Simulation summary

| formula | method | remark | result |
|---|---|---|---|
| F-43m SiGe(110) on P21/c Pb2O3(100) | r2SCAN+rVV10 with HSE06 band edges | - | valence offset (film less substrate) 1.29 eV; conduction offset (film less substrate) 0.31 eV |
| P3121 GeO2(10-11) on I-42d SiO2(100) | r2SCAN+rVV10 with HSE06 band edges | - | valence offset (film less substrate) 0.08 eV; conduction offset (film less substrate) -2.32 eV |
| LaYO3(100) [Pnma]/Ba2ZnO3(001) [C2/c] heterojunction | r2SCAN+rVV10 with HSE06 band edges | - | valence offset (film less substrate) 0.04 eV; conduction offset (film less substrate) 1.92 eV |
| R-3m RbYS2(11-20) on Fm-3m CaF2(111) | r2SCAN+rVV10 with HSE06 band edges | - | valence offset (film less substrate) 4.59 eV; conduction offset (film less substrate) -1.68 eV |
| P21/c La2SiO5(010) on P-4m2 InGaSb2(100) [zincblende (110)] | r2SCAN+rVV10 with HSE06 band edges | - | valence offset (film less substrate) -3.79 eV; conduction offset (film less substrate) 2.34 eV |
| KH(100) [Fm-3m]/Ge(100) [Fd-3m] heterojunction | r2SCAN+rVV10 with HSE06 band edges | - | valence offset (film less substrate) -4.10 eV; conduction offset (film less substrate) -0.260 eV |
| ZnTe(111)A [F-43m]/CsO(010) [Immm] heterojunction, lattice match 2 | r2SCAN+rVV10 with HSE06 band edges | - | valence offset (film less substrate) 0.605 eV; conduction offset (film less substrate) -0.589 eV |
| BaTiO3(010) [Amm2]/RbHoS2(10-14) [R-3m] heterojunction | r2SCAN+rVV10 with HSE06 band edges | 4f levels left out | valence offset (film less substrate) -2.14 eV; conduction offset (film less substrate) -1.78 eV |
| Na2O(111) [Fm-3m]/RbHoO2(10-11) [R-3m] heterojunction, lattice match 3 | r2SCAN+rVV10 with HSE06 band edges | 4f levels left out | valence offset (film less substrate) 1.47 eV; conduction offset (film less substrate) -0.00145 eV |
| BaAgP(0001) [P6_3/mmc]/MgGeO3(110) [C2/c] heterojunction | r2SCAN+rVV10 with HSE06 band edges | - | valence offset (film less substrate) 4.59 eV; conduction offset (film less substrate) 0.738 eV |
| ZnS(110) [F-43m]/CuAlSe2(110) [I-42d] heterojunction | r2SCAN+rVV10 with dielectric-dependent hybrid r2SCAN band edges | - | valence offset (film less substrate) -1.29 eV |
| SiO2(01-11) [P3_221]/RbAu(110) [Pm-3m] heterojunction | r2SCAN+rVV10 with HSE06 band edges | - | valence offset (film less substrate) -5.14 eV; conduction offset (film less substrate) 2.54 eV |
| MgO(100) [Fm-3m]/ScPtSb(110) [F-43m] heterojunction, lattice match 3 | r2SCAN+rVV10 with HSE06 band edges | - | valence offset (film less substrate) -3.74 eV; conduction offset (film less substrate) 2.17 eV |
| Al2Ge2O7(100) [C2/c]/Ca3BN3(110) [P4/mmm] heterojunction | r2SCAN+rVV10 with HSE06 band edges | - | valence offset (film less substrate) -2.98 eV; conduction offset (film less substrate) 1.39 eV |
| Ge(110) [Fd-3m]/SiB3(110) [Imma] heterojunction | r2SCAN+rVV10 with HSE06 band edges | - | valence offset (film less substrate) 1.14 eV; conduction offset (film less substrate) -0.38 eV |
| GeTe(100) [Fm-3m]/InSe(0001) [P6_3/mmc] heterojunction, lattice match 2 | r2SCAN+rVV10 with HSE06 band edges | - | valence offset (film less substrate) 1.40 eV; conduction offset (film less substrate) 0.555 eV |
| NaO(10-10) [P-62m]/NaF(100) [Fm-3m] heterojunction | r2SCAN+rVV10 with HSE06 band edges | - | valence offset (film less substrate) 4.16 eV; conduction offset (film less substrate) -0.696 eV |
| Aea2 Si2CN4(100) on Pm-3m CsPbF3(110) | r2SCAN+rVV10 with HSE06 band edges | - | valence offset (film less substrate) -1.01 eV; conduction offset (film less substrate) 2.00 eV |
| AlN(10-10) [P6_3mc]/CaGa2As2(10-14) [R-3m] heterojunction | r2SCAN+rVV10 with HSE06 band edges | - | valence offset (film less substrate) -3.40 eV; conduction offset (film less substrate) 1.84 eV |
| ZrSiO4(100) [I4_1/amd]/Si(111) [Fd-3m] heterojunction | r2SCAN+rVV10 with HSE06 band edges | - | valence offset (film less substrate) -4.85 eV; conduction offset (film less substrate) 0.529 eV |
| C2/c Nb2O5(100) on P4/mmm Ca3BN3(110) | r2SCAN+rVV10 with HSE06 band edges | - | valence offset (film less substrate) -2.86 eV; conduction offset (film less substrate) -0.05 eV |
| LiI(111) [Fm-3m]/Al2O3(0001) [R-3c] heterojunction | r2SCAN+rVV10 with HSE06 band edges | - | valence offset (film less substrate) 1.64 eV; conduction offset (film less substrate) -1.60 eV |
| BaTiO3(010) [Amm2]/AgGaS2(101) [I-42d] heterojunction | r2SCAN+rVV10 with HSE06 band edges | - | valence offset (film less substrate) -1.56 eV; conduction offset (film less substrate) -0.31 eV |
| TiS2(0001) [P-3m1]/SrS2(112) [I4/mcm] heterojunction | r2SCAN+rVV10 with HSE06 band edges | - | valence offset (film less substrate) -0.02 eV; conduction offset (film less substrate) -1.78 eV |
| Sr4As2O(001) [I4/mmm]/SrIn2P2(0001) [P6_3/mmc] heterojunction | r2SCAN+rVV10 with HSE06 band edges | - | valence offset (film less substrate) -1.45 eV; conduction offset (film less substrate) -0.70 eV |
| Pm-3m KMgF3(110) on P6/mmm Li3N(10-10) | r2SCAN+rVV10 with HSE06 band edges | - | valence offset (film less substrate) -7.50 eV; conduction offset (film less substrate) 0.29 eV |
| GaN(11-20) [P6_3mc]/BiGaO3(001) [Pcca] heterojunction | r2SCAN+rVV10 with HSE06 band edges | - | valence offset (film less substrate) 0.397 eV; conduction offset (film less substrate) 0.656 eV |
| AgIn5Se8(001) [P-42m]/ZnRh2O4(100) [Fd-3m] heterojunction | r2SCAN+rVV10 with HSE06 band edges | - | valence offset (film less substrate) 0.83 eV; conduction offset (film less substrate) -0.93 eV |
| SiC(110) [F-43m]/AgAlTe2(101) [I-42d] heterojunction, lattice match 2 | r2SCAN+rVV10 with HSE06 band edges | - | valence offset (film less substrate) -1.64 eV; conduction offset (film less substrate) -1.37 eV |
| P-4m2 Si3Ge(112) [diamond structure (110)] on P-4m2 AlInP2(100) [zincblende (110)], fit 2 | r2SCAN+rVV10 | not checked against measurements | valence offset (film less substrate) 0.72 eV; conduction offset (film less substrate) -0.63 eV |
| P-3m1 La2O2Se(01-11) on Pmn21 Cu2CdGeS4(010) | r2SCAN+rVV10 with HSE06 band edges | - | valence offset (film less substrate) 0.24 eV; conduction offset (film less substrate) 1.80 eV |
| LaAsTe(001) [Pnma]/La2Zr2O7(110) [Fd-3m] heterojunction | r2SCAN+rVV10 with HSE06 band edges | - | valence offset (film less substrate) 3.24 eV; conduction offset (film less substrate) -1.85 eV |